Computed values

r2SCAN meta-GGA run on Co2IrPt in No. 166 finished: worst-axis resistivity scaling figure of merit ρ0 × λ = 11.1 ×10⁻¹⁶ Ω m², current spin polarization = 24 %
r2SCAN meta-GGA run on CuAu-type copper gallium ditelluride(113) surface finished: E_surf = 0.4 J/m²
r²SCAN+rVV10 run on Rb2VSe3 in No. 12 finished: electron effective mass for density of states calculations = 3.1 mₑ, effective density of states in the conduction band at room temperature = 1.4e+20 cm⁻³, CB1–CB2 separation within the CBM spin channel = 0.04 eV, effective mass of a hole (m*h) = 5.5 mₑ, valence band DOS mass = 8.4 mₑ, effective valence band density of states (300 K) = 6.1e+20 cm⁻³
r²SCAN+rVV10 and r²SCAN run on Ag2HgGeTe2S2 in C2 finished: single-crystal elastic constant C11 = 58.8 GPa, single-crystal elastic constant C12 = 35.6 GPa, single-crystal elastic constant C13 = 28.8 GPa, single-crystal elastic constant C22 = 52.5 GPa, single-crystal elastic constant C23 = 36.9 GPa, single-crystal elastic constant C33 = 60.4 GPa
r²SCAN+U shifted to the HSE06 gap run on Rb2VO(P2O7) in No. 19 finished: refractive index along the a axis at 589 nm = 1.58, refractive index nb at 589 nm = 1.60, index of refraction along c at a wavelength of 589 nm = 1.66
r2SCAN meta-GGA run on cubic indium monophosphide in No. 216, hydrogen at an interstitial site paired with an oxygen-on-phosphorus substitution (remark: O_P–H_i(0) has rearranged away from the named sites) finished: (2+/0) transition level above the valence band = 0.48 eV
Stillinger-Weber (force field) run on Zn3Se2Te in No. 21 finished: lowest zone-centre optic mode frequency (negative when imaginary) = 87.12 cm⁻¹
EV93 run on SrB2O3F2 in No. 157 finished: electron effective mass = 0.57 mₑ
HSE06 hybrid DFT run on TiGeP2O in No. 9 finished: lowest zone-centre optic mode frequency (negative when imaginary) = 79.21 cm⁻¹
rVV10 run on InSb3STe5 in No. 8, nanosheet, 1-layer finished: cleavage energy = 0.4 J/m²
r2SCAN meta-GGA run on Na2CuAs in No. 63 finished: magnitude of the Cu quadrupole coupling constant = 45.1 MHz, highest pure quadrupole resonance frequency of copper = 22.8 MHz, electric field gradient Vzz at As = 0.138 ×10²¹ V/m², arsenic electric field gradient (EFG) asymmetry parameter = 0.18, magnitude of the As quadrupole coupling constant = 1.04 MHz, highest pure quadrupole resonance frequency of arsenic = 0.520 MHz
r²SCAN+D3(BJ) run on InSeCl7 in No. 1 finished: cell volume per atom = 28 A^3/atom
r2SCAN meta-GGA run on Y6GeS5 in C2/m finished: reflectance dip wavelength = 610 nm, dip reflectivity R_dip = 13 %
r2SCAN meta-GGA run on ZrTiCu4 in P4/mmm finished: cell volume per atom = 14 A^3/atom
r2SCAN meta-GGA run on KAlP4O12 in No. 12, T/K = 600 finished: cubic anharmonic force as a percentage of the harmonic force at classical thermal displacements = 17
DFT (PBEsol) run on V4N in Pm-3m finished: calculated band gap Eg = 0.0 eV
r2SCAN meta-GGA run on V2CoNi9 in No. 123 finished: magnetic moment per atom = 0.0 μB per atom
r²SCAN+rVV10 with HSE06 band edges run on AgHg2AlTe4 in No. 121, magnesium-on-aluminum substitution, growth conditions most conducive to defect formation finished: formation energy at the VBM for charge state 0 = 0.88 eV, formation energy at the VBM for charge state -1 = 0.91 eV
r2SCAN meta-GGA run on MgZrTi3S8 in No. 166 finished: DOS at EF = 0.35 per eV per atom
r²SCAN+rVV10 with HSE06 band edges run on ZrO2 (110) (Fm-3m)/K2O (110) (Fm-3m) interface finished: valence band offset of ZrO2 with respect to K2O = -1.05 eV, conduction band offset of ZrO2 with respect to K2O = 0.73 eV
r2SCAN meta-GGA run on La3CuAu3 in No. 44 finished: 5d orbital population per Au atom (occupied states) = 9.5, occupied Au 5d band center relative to the Fermi level = -5.04 eV
r2SCAN meta-GGA run on MgPd6Ga8 in No. 148 finished: ρ = 8.27 g/cm3, decomposition energy (negative if stable) = 3 meV per atom, crystal binding energy relative to isolated atoms = 3.84 eV/atom, electronic density of states at the Fermi level N(EF) = 0.24 per eV per atom
r2SCAN meta-GGA run on Ti4Au2Zn5 in P2/m finished: calculated E_gap with SO coupling = 0.00 eV
r2SCAN meta-GGA run on Zr3RhAu2Zn3 in No. 189 finished: unscreened intraband plasma energy = 3.14 eV, minimum unscreened plasma energy over polarizations = 2.28 eV, lowest volume plasmon energy Ep = 13.79 eV, opaque-surface solar absorptance α_sol = 44 %, luminous transmittance of a 10 nm thick film = 20 %, width of the photon-energy range with hyperbolic dispersion = 0.00 eV
r2SCAN meta-GGA run on HfTa2 in No. 187 finished: enthalpy of formation = 0.3 eV/atom
MACE-MPA-0 (machine-learned potential) run on In3Te4 in No. 166, cobalt-on-indium substitution (site 1 of 2), site fraction 1/12 (remark: doubtful: it includes the strain energy of another functional's geometry) finished: substitution energy E_sub = 1.1 eV
r²SCAN with HSE06 band edges run on rhombohedral aluminium trifluoride, interstitial aluminum (remark: further charges may be stable) finished: full width at half maximum of the emission band at room temperature for hole capture at charge +2 = 1.09 eV
r2SCAN meta-GGA run on Ba3Ru(CN)3 in No. 176 finished: R(450 nm) = 29 %, R(550 nm) = 26 %, R(633 nm) = 26 %, R(650 nm) = 27 %
r2SCAN meta-GGA run on yttrium oxyorthogermanate in No. 14 finished: energy above the ground-state hull = 0.0 meV per atom, crystal binding energy relative to isolated atoms = 6.47 eV/atom, ρ = 5.10 g/cm3; vs lab value: Y2GeO5 (phase not stated): density = 4.83 g/cm³
DFT (PBEsol) run on lutetium scandium oxide in No. 161 finished: static dielectric constant κ = 18
r2SCAN meta-GGA run on MgPd3O6 in No. 65, T/K = 600 finished: cubic anharmonic force as a percentage of the harmonic force at classical thermal displacements = 18, percentage contribution of four-phonon processes to the scattering of heat-carrying phonons = 16, tunnelling contribution as a percentage of thermal conductivity = 4
r²SCAN shifted to the HSE06 gap run on RbNa2SbF6 in No. 146 finished: n⊥c (λ = 589 nm) = 1.56, index of refraction along c at a wavelength of 589 nm = 1.51